Computed values

Q: What does r2SCAN+U+rVV10 give for Cl2Co2O3Po (P2_1/m)?
A: The hull distance is 12 meV/atom, the mass density is 5.52 g cm⁻³ and the SOC-corrected formation energy is -1.082 eV atom⁻¹.

Task: estimate the DFT-r2SCAN result for the Ag_{Cd}–V_{Cd} complex in CdTe (remark: Ag_Cd–v_Cd(-3) is lower with its parts further apart; Ag_Cd–v_Cd can rearrange into a lower defect).
Answer: complex binding energy for Ag_{Cd}^{-} + V_{Cd}^{2-} ⇌ (Ag_{Cd}–V_{Cd})^{3-} (isolated defects minus complex) -0.61 eV

Task: estimate the DFT-r2SCAN result for Ca2Ga12Pd (P4/mmm).
Answer: electric field gradient Vzz at Ca 0.69 ×10²¹ V/m², Ca-site field-gradient asymmetry parameter 0.00, Ca NQCC (absolute value) 0.676 MHz and highest zero-field quadrupole resonance frequency of the Ca nuclei 0.145 MHz

Q: What does r2SCAN with HSE06 band edges give for the point defect C_{Si} in orthorhombic SiSr2 (defect formation energy minimized over growth conditions)?
A: The defect formation energy at the valence band maximum (q = +2) is 1.26 eV, the defect formation energy at the valence band maximum (q = +1) is 1.45 eV, the defect formation energy at the valence band maximum (q = 0) is 2.17 eV, the defect formation energy at the valence band maximum (q = -1) is 3.11 eV and the defect formation energy at the valence band maximum (q = -2) is 4.43 eV.